Simulation summary

Eu3HF5 in Imm2 | r2SCAN meta-GGA | unit cell volume (Z = 2): 290.3 Å³
Mn5GeSi2 in Cmcm | r2SCAN meta-GGA | unit cell volume (Z = 4): 417.6 Å³
magnesium copper sulfide (Mg4CuS5) in Immm | MACE-MPA-0 (machine-learned potential) | unit cell volume: 348.8 Å³ | number of atoms in the cell: 20 | volume per atom: 17.44 Å³
MgPtPdSi in Pmmm | MACE-MPA-0 (machine-learned potential) | unit cell volume (Z = 1): 58.38 Å³
cesium rubidium tin bromide (CsRbSn2Br6) in R32 | DFT (PBEsol) | unit cell volume (hexagonal axes): 1120 Å³ | number of formula units Z: 3
Co2NiSi6 in Cmcm | GFN1-xTB (tight binding) | unit cell volume: 502.9 Å³ | number of formula units Z: 4
ordered Ba0.5Sr0.5TiO3 in P4/mmm | PET-OMat-S (machine-learned potential) | unit cell volume (10 atoms): 126.9 Å³
FrScS2 in R-3m | r2SCAN+rVV10 | unit cell volume (hexagonal axes, Z = 3): 315.5 Å³
titanium copper gallium boride (Ti3Cu3Ga2B) in Amm2 | DFT (PBEsol) | unit cell volume: 238.5 Å³ | number of atoms in the cell: 18 | volume per atom: 13.25 Å³
TiSn3O8 in Cmmm | r2SCAN meta-GGA | unit cell volume: 280.1 Å³ | number of atoms in the cell: 24
barium lanthanum iron oxide (Ba6La2Fe4O15) in Cc | r2SCAN meta-GGA | unit cell volume: 1742 Å³ | number of atoms in the cell: 108 | volume per atom: 16.13 Å³
AsF3 in Pnma | r2SCAN+D4 | unit cell volume: 252.6 Å³ | number of atoms in the cell: 16
Cs2ZnGe3Te8 in P212121 | DFT (PBE) | unit cell volume (56 atoms): 2229 Å³
NiHf2Te2 in I4/mmm | r2SCAN+rVV10 | unit cell volume: 224.3 Å³ | number of atoms in the cell: 10
rock-salt ZrS in Fm-3m | DFT (PBE) | unit cell volume (Z = 4): 142.9 Å³ | volume per atom: 17.86 Å³
yttrium scandium nitride (YSc5N6) in P-3m1 | DFT (PBEsol) | unit cell volume: 139.8 Å³ | number of atoms in the cell: 12 | volume per atom: 11.65 Å³
V-Cr-Ir-Ni compound VCrIr3Ni3 in P-6m2 | r2SCAN meta-GGA | unit cell volume: 100.7 Å³ | number of formula units Z: 1
RhTeBr in P-3m1 | vdW-DF-cx | unit cell volume: 143.9 Å³ | number of formula units Z: 2
Co-Ni-Pd compound Co3Ni4Pd in C2/m | r2SCAN meta-GGA | unit cell volume: 179.8 Å³ | number of formula units Z: 2
NaAlHfPbO6 in R3 | HSE06 hybrid DFT | unit cell volume (hexagonal axes, 30 atoms): 354.3 Å³
Fe2Ni5 in C2/m | SevenNet-l3i5 (machine-learned potential) | unit cell volume (14 atoms): 153.8 Å³
NaRhTe2 in R3m | HSE06 hybrid DFT | unit cell volume (hexagonal axes): 306.1 Å³ | number of formula units Z: 3 | volume per atom: 25.51 Å³
titanium zirconium lead selenide (TiZrPbSe6) in R3 | r2SCAN+rVV10 | unit cell volume (hexagonal axes): 679.0 Å³ | number of atoms in the cell: 27 | volume per atom: 25.15 Å³
CsWO3(OH) in P21/c | r2SCAN meta-GGA | unit cell volume: 423.9 Å³ | number of formula units Z: 4
MgZnGaPN4 in Pc | HSE06 hybrid DFT | unit cell volume (Z = 2): 172.6 Å³
Y4NO3 in Pm-3m | r2SCAN meta-GGA | unit cell volume (Z = 1): 111.8 Å³
Zn2Ge3O8 in C2/m | HSE06 hybrid DFT | unit cell volume (26 atoms): 270.8 Å³ | volume per atom: 10.41 Å³
niobium vanadium oxide (Nb2V4O9) in P1 | r2SCAN meta-GGA | unit cell volume: 160.7 Å³ | number of atoms in the cell: 15
KYSn2O6 in Amm2 | LAK | unit cell volume: 267.1 Å³ | number of formula units Z: 2
sodium strontium vanadium arsenide (Na3Sr3VAs4) in P63mc | r2SCAN meta-GGA | unit cell volume (Z = 2): 611.2 Å³ | volume per atom: 27.78 Å³
Lu2CuFeO5 in R3m | r2SCANh | unit cell volume (hexagonal axes, 27 atoms): 354.5 Å³
ordered Hg0.2Zn0.8Te0.2Se0.8 in I-4m2 | r2SCAN+rVV10 | unit cell volume (20 atoms): 494.8 Å³